First-principles data

Task: estimate the DFT-HSE06 result for PdGeS3 [C2/m].
Answer: magnetic moment per formula unit 0.00 μB

Q: What does DFT (LDA) give for Co2MnGe [Fm-3m]?
A: The net moment per formula unit is 5.00 μB.

Q: What does r²SCAN+rVV10 give for In2Tl2RbBr5 [P2]?
A: The total spin moment per formula unit is 0.00 μB.

Q: What does r²SCAN+U give for CoGa3O6 [P21/m]?
A: The net magnetic moment is 0.00 μB per formula unit.

Task: estimate the r²SCAN+D3 result for K3Cr2P3S12 [P21/c] (remark: in its own antiferromagnetic order).
Answer: net magnetic moment 0.00 μB per formula unit

Q: What does r²SCAN+D4 give for CdZrTe2I2 [P-3m1]?
A: The magnetic moment is 0.00 μB per formula unit.

Q: What does DFT-PBEsol give for VNb2N3 [Immm] (remark: another spin order may be lower)?
A: The total magnetic moment is 0.90 μB per formula unit.

Task: estimate the r²SCAN+rVV10 result for Sn4As3 [I-43d].
Answer: net magnetic moment 0.00 μB/formula unit

Q: What does r²SCAN+rVV10 give for BaLiP [P213]?
A: The magnetic moment per formula unit is 0.00 μB.

Q: What does DFT-r2SCAN give for Ta2PrN4 [Cmcm] (remark: 4f moments left out)?
A: The total magnetic moment per formula unit is 0.00 μB.

Q: What does DFT-PBEsol give for InCo2Cr [I4/mmm] (remark: another spin order may be lower)?
A: The magnetic moment per formula unit is 3.11 μB.

Task: estimate the DFT-r2SCAN result for ReW2Si6 [Fmmm].
Answer: net moment per formula unit 0.00 μB

Q: What does DFT (LDA) give for Re2O4Cl5 [P1]?
A: The magnetic moment per formula unit is 1.00 μB.

Q: What does DFT-PBEsol give for LuAgCdSe3 [Imm2]?
A: The total spin moment is 0.00 μB per formula unit.

Task: estimate the DFT-r2SCAN result for Zr2Mg2C [P-3m1].
Answer: magnetic moment per formula unit 0.00 μB

Task: estimate the DFT-r2SCAN result for Ag15PdH2 [I4/mmm].
Answer: magnetic moment 0.00 μB per formula unit

Q: What does DFT-HSE06 give for Ni2PdPt2Fe5 [P4/mmm] (remark: another spin order may be lower)?
A: The net magnetic moment is 18.44 μB per formula unit.

Q: What does r²SCAN+rVV10 give for NaCdBi [P4/nmm]?
A: The magnetic moment is 0.00 μB/formula unit.

Task: estimate the DFT-HSE06 result for luzonite (Cu3AsS4).
Answer: total magnetic moment per formula unit 0.00 μB

Q: What does DFT-r2SCAN give for Mn3Tl2O7 [P-1] (remark: another spin order may be lower)?
A: The magnetic moment is 9.0 μB per formula unit.

Task: estimate the DFT-r2SCAN result for Be4PtPd [F222].
Answer: total magnetic moment 0.00 μB per formula unit

Task: estimate the DFT-r2SCAN result for Ru3NiZr4 [Im-3m].
Answer: total magnetic moment 0.00 μB/formula unit

Q: What does r²SCAN+U+rVV10 give for CrOBr2 [Immm]?
A: The net magnetic moment is 2.0 μB per formula unit.

Task: estimate the r²SCAN+rVV10 result for Bi2SnK3 [Cmcm].
Answer: total spin moment 0.00 μB/formula unit